Calculated properties

DFT (r2SCAN) predicts that Hf2ZrSnN [Cmcm, No. 63] (remark: metallic, and in good metals electrons carry most of the heat) has a bulk-to-shear modulus ratio of 2.44, a longitudinal wave velocity of 4.69 km s⁻¹, a transverse elastic wave velocity vt of 2.41 km s⁻¹, a vm of 2.70 km s⁻¹, a TD of 308 K and a theoretical minimum κL of 0.78 W/mK. DFT (r2SCAN) predicts that BiIrS [P213, No. 198] (remark: signs depend on the cell's orientation) has an ionic contribution to the clamped EO tensor element r41 of 0.19 pm/V. hybrid DFT (HSE06) gives Rb2PtClF3 [Amm2, No. 38] a calculated electronic band gap of 3.84 eV. hybrid DFT (HSE06) gives Ti3V3MoCo [R3, No. 146] a density of states within about 0.4 eV of the Fermi energy of 0.714 states/eV per atom. DFT (r2SCAN) gives Pt3InGa2 [P21/m, No. 11] a colour parameter L* of 78, a CIELAB red-green coordinate a* of 0.00, a CIE 1976 b* coordinate of 4 and a CIELAB chroma of 4. DFT (r2SCAN) gives LaPt2CuGa2 [Cmmm] an EFG Vzz (La) of -3.58 ×10²¹ V/m², an unsigned quadrupole coupling constant (QCC) of La of 17.8 MHz, a highest La NQR frequency of 3.81 MHz, an EFG Vzz (Cu) of 1.20 ×10²¹ V/m² and an EFG asymmetry parameter η at the Cu site of 0.90. SevenNet-0+D3(BJ) (machine-learned potential) predicts that CaLaZnSbO6 [Cm, No. 8] has a lowest optical phonon frequency at Γ (imaginary shown as negative) of 76.88 1/cm. PET-OMat-S (machine-learned potential) gives Cd2ScZn [F-43m, No. 216] (remark: without LO-TO splitting) a highest phonon wavenumber at q = 0 (without LO–TO splitting) of 189 1/cm.